Q: What does r2SCAN give for CaAmO(BO3) [Pnma]?
A: The volume is 13.7 A^3/atom.

Task: estimate the r2SCAN result for the point defect V_Si (q = 0) (next to 6 Ti and 3 Zr) in ZrTiSi [P31m, no. 157] (27-atom supercell).
Answer: avg. 1NN radial relaxation around the defect (+ outward, − inward) -0.125 angstrom and largest host-atom relaxation distance 0.329 angstrom

Q: What does r2SCAN+U give for CeEu2TaO6 [P21/c, no. 14]?
A: The energy separation to the next valence band of the same spin is 0.00 eV.

Q: What does PET-MAD-S 1.6 (machine-learned potential) give for CaHe2SnF6 [Fm-3m, no. 225]?
A: The lowest optical-branch frequency at the BZ center (negative for an imaginary mode) is 44.30 cm^-1.

Task: estimate the r2SCAN result for olivine-type CaYGaO4 [Pnma, no. 62] (at a temperature of 600 K).
Answer: phononic part of the thermal conductivity for heat flow along the crystallographic a axis 3.9 W m⁻¹ K⁻¹, lattice thermal conductivity along the b axis 5.6 W m⁻¹ K⁻¹ and κph ∥ c 4.9 W m⁻¹ K⁻¹

Task: estimate the r2SCAN result for PdPt3Au [C2/m, no. 12].
Answer: E_form 0.04 eV atom⁻¹

Q: What does r2SCAN give for Sr2IrO5 [P21/c, no. 14]?
A: The E_form is -2.07 eV atom⁻¹.

Task: estimate the r2SCAN+rVV10 result for (SiO2)0.802(La2O3)0.198 glass (remark: a learned potential made the glass).
Answer: harmonic cV at 100 K 0.209 kJ/(kg K), harmonic cV at 150 K 0.306 kJ/(kg K), harmonic cV at 200 K 0.383 kJ/(kg K), harmonic cV at 250 K 0.445 kJ/(kg K), harmonic cV at room temperature 0.495 kJ/(kg K) and harmonic cV at 400 K 0.570 kJ/(kg K)